Calculated properties

Crystal & Symmetry & Functional & Result \\
\hline
Ti2Cr4Ga3C3 (titanium chromium gallium carbide) & C2/c & r²SCAN & EFG Vzz (Ti) -0.28 ×10²¹ V/m²; quadrupole asymmetry parameter for titanium 0.43; unsigned quadrupole coupling constant (QCC) of Ti 1.66 MHz; frequency of the uppermost Ti NQR line 0.350 MHz \\
MgPdAu2 intermetallic & I-4m2 & r²SCAN & EFG Vzz (Mg) -0.39 ×10²¹ V/m²; quadrupole asymmetry parameter for magnesium 0.00; unsigned quadrupole coupling constant (QCC) of Mg 1.88 MHz; frequency of the uppermost Mg NQR line 0.565 MHz; EFG Vzz (Pd) 4.38 ×10²¹ V/m²; quadrupole asymmetry parameter for palladium 0.00 \\
MgHfZr intermetallic & P4/nmm & r²SCAN & EFG Vzz (Mg) -0.17 ×10²¹ V/m²; quadrupole asymmetry parameter for magnesium 0.00; unsigned quadrupole coupling constant (QCC) of Mg 0.802 MHz; frequency of the uppermost Mg NQR line 0.241 MHz; EFG Vzz (Hf) 0.58 ×10²¹ V/m²; quadrupole asymmetry parameter for hafnium 0.00 \\
TiTa2V2B6 (titanium tantalum vanadium boride) & Cmmm & r²SCAN & EFG Vzz (Ti) 1.42 ×10²¹ V/m²; quadrupole asymmetry parameter for titanium 0.32; unsigned quadrupole coupling constant (QCC) of Ti 8.50 MHz; frequency of the uppermost Ti NQR line 1.80 MHz; EFG Vzz (Ta) 6.99 ×10²¹ V/m²; quadrupole asymmetry parameter for tantalum 0.16 \\
La4Ni3Pd intermetallic & Pmm2 & r²SCAN & EFG Vzz (Pd) 7.48 ×10²¹ V/m²; quadrupole asymmetry parameter for palladium 0.18; unsigned quadrupole coupling constant (QCC) of Pd 119 MHz; frequency of the uppermost Pd NQR line 35.6 MHz \\
Ba12Rh2Au5 intermetallic & C2/m & r²SCAN & EFG Vzz (Rh) 3.31 ×10²¹ V/m²; quadrupole asymmetry parameter for rhodium 0.15 \\
Ca2SnSe4 (calcium tin selenide) & Pbam & r2SCAN+rVV10 & EFG Vzz (Ca) 1.73 ×10²¹ V/m²; quadrupole asymmetry parameter for calcium 0.83; unsigned quadrupole coupling constant (QCC) of Ca 1.71 MHz; frequency of the uppermost Ca NQR line 0.339 MHz; EFG Vzz (Sn) -10.6 ×10²¹ V/m²; quadrupole asymmetry parameter for tin 0.16 \\
Ni2HfTe3 (nickel hafnium telluride) & P21/m & r2SCAN+rVV10 & EFG Vzz (Hf) 11.0 ×10²¹ V/m²; quadrupole asymmetry parameter for hafnium 0.83; unsigned quadrupole coupling constant (QCC) of Hf 898 MHz; frequency of the uppermost Hf NQR line 178 MHz \\
SrLaPd4Sn2 intermetallic & P-6m2 & r²SCAN & EFG Vzz (Sr) -5.46 ×10²¹ V/m²; quadrupole asymmetry parameter for strontium 0.00; unsigned quadrupole coupling constant (QCC) of Sr 40.3 MHz; frequency of the uppermost Sr NQR line 6.71 MHz; EFG Vzz (La) -10.6 ×10²¹ V/m²; quadrupole asymmetry parameter for lanthanum 0.00 \\
CaPtTeO6 & P-31c & r²SCAN & EFG Vzz (Ca) -1.65 ×10²¹ V/m²; quadrupole asymmetry parameter for calcium 0.00; unsigned quadrupole coupling constant (QCC) of Ca 1.62 MHz; frequency of the uppermost Ca NQR line 0.348 MHz; EFG Vzz (Te) 7.32 ×10²¹ V/m²; quadrupole asymmetry parameter for tellurium 0.00 \\
Ra2H2Po & I4/mmm & r2SCAN+rVV10 & EFG Vzz (Ra) 12.5 ×10²¹ V/m²; quadrupole asymmetry parameter for radium 0.00; EFG Vzz (H) -0.015 ×10²¹ V/m²; quadrupole asymmetry parameter for hydrogen 0.00; unsigned quadrupole coupling constant (QCC) of H 0.0011 MHz; frequency of the uppermost H NQR line 0.0008 MHz \\
Tl2CaP2O6 & R-3m & r²SCAN & EFG Vzz (P) -0.99 ×10²¹ V/m²; quadrupole asymmetry parameter for phosphorus 0.00; EFG Vzz (O) 7.20 ×10²¹ V/m²; quadrupole asymmetry parameter for oxygen 0.16; unsigned quadrupole coupling constant (QCC) of O 4.46 MHz; frequency of the uppermost O NQR line 1.33 MHz \\
SrAu2Zn4 intermetallic & P42/mnm & r²SCAN & EFG Vzz (Sr) -2.51 ×10²¹ V/m²; quadrupole asymmetry parameter for strontium 0.53; unsigned quadrupole coupling constant (QCC) of Sr 18.5 MHz; frequency of the uppermost Sr NQR line 3.01 MHz; EFG Vzz (Zn) 3.99 ×10²¹ V/m²; quadrupole asymmetry parameter for zinc 0.21 \\
CaCuTi(PO4)3 & R3c & r²SCAN & EFG Vzz (Ca) -5.47 ×10²¹ V/m²; quadrupole asymmetry parameter for calcium 0.00; unsigned quadrupole coupling constant (QCC) of Ca 5.39 MHz; frequency of the uppermost Ca NQR line 1.16 MHz; EFG Vzz (Cu) 0.95 ×10²¹ V/m²; quadrupole asymmetry parameter for copper 0.00 \\
PrCuSn & P63/mmc & r²SCAN & EFG Vzz (Cu) 5.85 ×10²¹ V/m²; quadrupole asymmetry parameter for copper 0.00; unsigned quadrupole coupling constant (QCC) of Cu 31.1 MHz; frequency of the uppermost Cu NQR line 15.6 MHz; EFG Vzz (Sn) -0.18 ×10²¹ V/m²; quadrupole asymmetry parameter for tin 0.00 \\
Cs3Pb2I4Cl3 & Imm2 & r2SCAN+rVV10 & EFG Vzz (Pb) 7.92 ×10²¹ V/m²; quadrupole asymmetry parameter for lead 0.12 \\
W2Rh2Pt intermetallic & C2/c & r²SCAN & EFG Vzz (W) -5.31 ×10²¹ V/m²; quadrupole asymmetry parameter for tungsten 0.97; EFG Vzz (Rh) 2.07 ×10²¹ V/m²; quadrupole asymmetry parameter for rhodium 0.86 \\
Mg2Co2Sn intermetallic & P4/mbm & r²SCAN & EFG Vzz (Mg) 1.46 ×10²¹ V/m²; quadrupole asymmetry parameter for magnesium 0.23; unsigned quadrupole coupling constant (QCC) of Mg 7.02 MHz; frequency of the uppermost Mg NQR line 2.08 MHz; EFG Vzz (Co) 6.33 ×10²¹ V/m²; quadrupole asymmetry parameter for cobalt 0.40 \\
Cs2TlVSe4 (cesium thallium vanadium selenide) & I-42m & r2SCAN+rVV10 & EFG Vzz (Cs) -11.3 ×10²¹ V/m²; quadrupole asymmetry parameter for cesium 0.67; unsigned quadrupole coupling constant (QCC) of Cs 0.939 MHz; frequency of the uppermost Cs NQR line 0.192 MHz; EFG Vzz (Tl) -13.6 ×10²¹ V/m²; quadrupole asymmetry parameter for thallium 0.00 \\
CaPbSiO5 & C2/c & r²SCAN & EFG Vzz (Ca) 6.28 ×10²¹ V/m²; quadrupole asymmetry parameter for calcium 0.72; unsigned quadrupole coupling constant (QCC) of Ca 6.20 MHz; frequency of the uppermost Ca NQR line 1.26 MHz; EFG Vzz (Pb) -35.4 ×10²¹ V/m²; quadrupole asymmetry parameter for lead 0.03 \\
LaAgGeTe3 & P21/m & r2SCAN+rVV10 & EFG Vzz (Ge) -5.59 ×10²¹ V/m²; quadrupole asymmetry parameter for germanium 0.27; unsigned quadrupole coupling constant (QCC) of Ge 26.5 MHz; frequency of the uppermost Ge NQR line 4.39 MHz \\
BaSr3Co4O12 & P1 & r2SCAN+U & EFG Vzz (Ba) 12.0 ×10²¹ V/m²; quadrupole asymmetry parameter for barium 0.09; unsigned quadrupole coupling constant (QCC) of Ba 68.5 MHz; frequency of the uppermost Ba NQR line 34.3 MHz \\
Rb2NaIn3Br6 (rubidium sodium indium bromide) & C2/m & r2SCAN+rVV10 & EFG Vzz (Rb) -1.22 ×10²¹ V/m²; quadrupole asymmetry parameter for rubidium 0.79; unsigned quadrupole coupling constant (QCC) of Rb 3.93 MHz; frequency of the uppermost Rb NQR line 2.16 MHz; EFG Vzz (Na) 0.54 ×10²¹ V/m²; quadrupole asymmetry parameter for sodium 0.30 \\
HfZnGaAl intermetallic & Pmmm & r²SCAN & EFG Vzz (Hf) 2.40 ×10²¹ V/m²; quadrupole asymmetry parameter for hafnium 0.19; unsigned quadrupole coupling constant (QCC) of Hf 196 MHz; frequency of the uppermost Hf NQR line 41.8 MHz; EFG Vzz (Zn) 4.95 ×10²¹ V/m²; quadrupole asymmetry parameter for zinc 0.45 \\